Computed values

| crystal | symmetry | method | remark | result |
|---|---|---|---|---|
| Mg-Cu-Zn compound Mg$_6$CuZn | I4/mmm, tetragonal | PBEsol | - | cell volume (Z = 2) 308.6 Å³; volume per atom 19.29 Å³ |
| Ni-Au-Sn-Bi compound NiAuSn$_2$Bi$_4$ | C2/m, monoclinic | r²SCAN+rVV10 | - | cell volume 4386 Å³; number of atoms in the cell 160 |
| CsPbRhF6 | Imma | r2SCAN | - | cell volume 654.1 Å³; number of atoms in the cell 36 |
| Na$_2$Se (sodium selenide) | I4/mmm, tetragonal | SevenNet-l3i5+D3(BJ) (machine-learned potential) | - | cell volume (6 atoms) 151.2 Å³ |
| PdTe | Cmcm | HSE06 | - | cell volume (8 atoms) 185.0 Å³; volume per atom 23.13 Å³ |
| Ca-Pt-Sn-Bi compound Ca$_3$PtSn$_3$Bi$_2$ | P-62m, hexagonal | r²SCAN+rVV10 | - | cell volume 247.0 Å³; number of atoms in the cell 9 |
| Mg6Rh4Pt2Al | I4/mmm | r2SCAN | - | cell volume (Z = 2) 393.1 Å³ |
| lead tin sulfide (Pb$_2$SnS$_3$) | Pmmn, orthorhombic | r²SCAN50 | doubtful: it relaxed to a cell whose proportions differ from the given one's by over 8% | cell volume (12 atoms) 330.1 Å³; volume per atom 27.51 Å³ |
| stibnite antimony sulfide | - | r²SCAN+rVV10 | - | cell volume 494.4 Å³; number of atoms in the cell 20; volume per atom 24.72 Å³ |
| cesium sodium vanadium fluoride (CsNa$_3$V$_2$F$_{12}$) | P-4m2, tetragonal | PBE+U | - | cell volume 288.5 Å³; number of atoms in the cell 18 |
| cubic Hf3N4 | I-43d | rMS-RPBEl | - | cell volume 299.4 Å³; number of formula units Z 4; volume per atom 10.69 Å³ |
| Na(H$_2$S)(SeH) | C2/m, monoclinic | r²SCAN+rVV10 | - | cell volume (24 atoms) 550.3 Å³ |
| AlSb (aluminum antimonide) | P6$_3$/mmc, hexagonal | OFR2 | - | cell volume 92.32 Å³; number of atoms in the cell 4 |
| NbPd2Zn | P4/mmm | r2SCAN | - | cell volume (4 atoms) 60.00 Å³ |
| CaHf2O5 | Cmcm | MACE-MPA-0 (machine-learned potential) | - | cell volume (Z = 4) 474.5 Å³ |
| lanthanum iron tin oxide (LaFeSnO$_5$) | P2$_1$2$_1$2$_1$, orthorhombic | r²SCAN+U+rVV10 | - | cell volume 836.5 Å³; number of atoms in the cell 64 |
| Y6Zn5Sn | Immm | r2SCAN | - | cell volume (24 atoms) 559.9 Å³ |
| Ba3ZnSi2 | P21/c | r2SCAN | - | cell volume (Z = 4) 904.1 Å³ |
| Cs$_2$MgGe$_3$Se$_8$ | P2$_1$2$_1$2$_1$, orthorhombic | SCAN | - | cell volume (56 atoms) 1802 Å³ |
| silver copper aluminum sulfide (AgCuAl$_2$S$_4$) | I-42m, tetragonal | HSE06 | - | cell volume 317.9 Å³; number of formula units Z 2 |
| GaGeSb | R-3m | HSE06 | - | cell volume (hexagonal axes, 18 atoms) 486.7 Å³ |
| sodium silver bismuth sulfide (NaAgBi$_2$S$_4$) | R-3m, rhombohedral | r2SCAN | - | cell volume (hexagonal axes, Z = 3) 553.2 Å³; volume per atom 23.05 Å³ |
| Ta-Ni-Sn compound Ta$_2$Ni$_2$Sn | Cmmm, orthorhombic | HSE06 | - | cell volume 153.8 Å³; number of formula units Z 2 |
| cesium aluminum sulfide (CsAlS$_2$) | R-3m, rhombohedral | HSE06 | - | cell volume (hexagonal axes) 276.2 Å³; number of formula units Z 3 |
| ruthenium iridium silicide (RuIr$_2$Si$_2$) | P-3m1, trigonal | r²SCAN+rVV10 | - | cell volume 69.86 Å³; number of formula units Z 1; volume per atom 13.97 Å³ |
| rubidium copper tin telluride (Rb$_2$Cu$_2$SnTe$_4$) | C2/c, monoclinic | r2SCAN | - | cell volume (Z = 4) 1201 Å³; volume per atom 33.35 Å³ |
| Hf$_2$ZrS$_4$Se$_2$ | P3m1, trigonal | rVV10 | - | cell volume (Z = 1) 214.5 Å³ |
| A15 V$_3$Pd | - | OFR2 | - | cell volume 107.9 Å³; number of atoms in the cell 8 |
| titanium niobium nitride (Ti$_3$NbN$_4$) | Pm-3m, cubic | WC | - | cell volume 78.09 Å³; number of atoms in the cell 8 |
| silver gold rhenium chloride (AgAuReCl$_6$) | R3, rhombohedral | rev-vdW-DF2 | - | cell volume (hexagonal axes, Z = 3) 617.6 Å³ |
| Co2NiSi | Fm-3m | r2SCAN | - | cell volume (Z = 4) 169.6 Å³; volume per atom 10.60 Å³ |
| α-gallium germanium telluride | - | rev-vdW-DF2 | - | cell volume (hexagonal axes) 509.2 Å³; number of atoms in the cell 18; volume per atom 28.29 Å³ |